BaSi7P10 (P1) by DFT (r2SCAN) => maximum Pockels coefficient r_max 6.05 pm/V, maximum electro-optic figure of merit n³r 197 pm/V, highest n³r normalized by the relative permittivity in the field direction 13.9 pm/V
OsOF3 (Cmcm, no. 63) by r²SCAN+rVV10 => CBM effective mass 0.63 mₑ